With r2SCAN+rVV10, we obtain for C13H23N3O3 [P1, #1] a splitting of the top two valence bands of 0.03 eV.
With DFT (r2SCAN), we obtain for P1 S4 Sm1 [I41/acd, #142] a √⟨u²⟩ per Cartesian component for Sm at 0 K of 0.038 angstrom, a √⟨u²⟩ per Cartesian component for P at 0 K of 0.047 angstrom and a √⟨u²⟩ per Cartesian component for S at 0 K of 0.055 angstrom.
With PET-OMat-S (machine-learned potential), we obtain for Co4 Ni1 Pd1 Y6 [I4/mmm, #139] (uniaxially strained by -2.4% along [100]) a wavenumber of the lowest-lying optical phonon at the Brillouin zone centre (negative if imaginary) of 61.65 cm-1.
With DFT (PBEsol), we obtain for Ta2Co2Ir3Rh [Fmmm] a Debye temperature from elastic constants of 448.7 K.
With r2SCAN+rVV10, we obtain for the (10-11) surface of WC-type ZrS [P-6m2] a surface energy γ of 1.9 J/m^2.
With DFT (r2SCAN), we obtain for Ag3 Al1 Mg4 [P4/mmm, #123] a real part of the dielectric function at 633 nm of -30 and an absorptive part ε_2 of the complex permittivity for 633 nm light of 20.
With DFT (r2SCAN), we obtain for Hg-1212 (Hg-1212) a maximum phonon frequency of 665 cm-1, a highest long-wavelength LO phonon frequency ω_LO of 664 cm-1, an average phonon frequency of 256 cm-1, a T_D derived from the average phonon frequency of 491 K, a largest gap in the vibrational density of states (VDOS) of 0 cm-1 and a zero-point vibrational energy (ZPVE) of 47.6 meV per atom.
Calculations on ScCuSn [P-62m] with DFT (r2SCAN) yield a formation energy from the elements of -0.5 eV per atom.
Calculations on NaAu2PSe4 [I222] with hybrid DFT (HSE06) yield a calculated band gap of the monolayer of 2.81 eV.
With DFT (r2SCAN), we obtain for C1 Hf4 N2 [C2/m, #12] an atomic volume of 14 Å³/atom.
With r2SCAN+rVV10, we obtain for melt-quenched amorphous Al2O3-Ta2O5-TiO2 (molar ratio 66:22.6:11.3) (remark: a learned potential made the glass) an ε_∞ of 3.42 and a static dielectric constant of 13.2.
With r2SCAN+rVV10 with HSE06 band edges, we obtain for Bi2MgO6(110) on top of Ba3MgNb2O9(11-20) a VBM of the film relative to the substrate of -0.22 eV and a CBM of the film relative to the substrate of -3.41 eV.
Calculations on the (100) surface of Sc2Se [Pnma] (10.8 Å film) with DFT (r2SCAN) yield a surface energy γ of 0.9 J/m^2.
Calculations on the (110) C2 O1 Ti6 surface [P42/mnm, #136] with DFT (r2SCAN) yield a H adsorption energy (r2SCAN) of -1.17 eV.
With GW (G₀W₀@HSE06), we obtain for Br6 Rb2 Zr1 [I4/m, #87] a calculated E_g of 5.3 eV.
With DFT (r2SCAN), we obtain for Cr incorporated on the Ta sublattice in perovskite KTO (12.5% Cr doping) a total spin moment per cell of 1 Bohr magnetons and a highest spin magnetic moment among all atomic sites of 1.053 Bohr magnetons.